Calculated properties

* BaDy2NiO5 in Immm: r2SCAN+U conduction-band effective mass along c 0.56 m0, effective electron mass in the a direction 0.93 m0, m_e*[010] 0.97 m0